DFT results

r2SCAN predicts that Sr3Pd2Au (space group Cmmm) has an interband ε2 at 3 eV of 6.3 and an interband ε2 at 5 eV of 4.1.
HSE06 + SOC predicts that holes in ZnSn2F6 (space group P21/c) has a maximum power factor per unit relaxation time (PF/τ) at 300 K of 17 ×10¹⁰ W/(m K² s), a maximum power factor per unit relaxation time (PF/τ) at 600 K of 26 ×10¹⁰ W/(m K² s) and a maximum power factor per unit relaxation time (PF/τ) at 900 K of 27 ×10¹⁰ W/(m K² s).
r2SCAN gives Ni₂PtGa (space group P4/mmm) a formation energy of -0.39 eV atom⁻¹.
r2SCAN+U gives orthorhombic perovskite ScVO₃ a magnetization M of 0.00 μ_B/atom.
PET-OMat-S (machine-learned potential) gives WPtRh (space group P4/nmm) a min. optical phonon freq. at Γ (imag. as negative) of 45.17 cm^-1.
r2SCAN gives 2H-CuGaO₂ a formation energy of -1.51 eV atom⁻¹.
r2SCAN gives Hf3ZnGa3 (space group C2/m) a Ga 4p PDOS per atom integrated over occupied states of 2.6 and an occupied Ga 4p band center relative to the Fermi level of -3.01 eV.
r2SCAN shifted to the HSE06 gap gives CaBeB2O5 (space group P21/c) a refractive index nb at 589 nm of 1.68, a refractive index at 589 nm normal to the ab plane of 1.69 and an index of refraction along a at a wavelength of 589 nm of 1.70.
r2SCAN gives LiBa₂Fe₂N₃ (space group C2/c) an energy offset ΔE to the next same-spin valence band of 0.83 eV.
r2SCAN predicts that a (110)-oriented surface of B2 RhIn (top layer RhIn, then RhIn) has a surface energy per unit area of 1.18 J m⁻².
r2SCAN predicts that ZrTi2Ga2 (space group P4/mbm) has a bulk elastic modulus of 113 GPa.
r2SCAN gives CaAg₁₂ (space group I4/mmm) a Ca 3d partial density of states at the Fermi level per eV per Ca atom of 0.39 and an Ag 4d partial density of states at the Fermi level per eV per Ag atom of 0.040.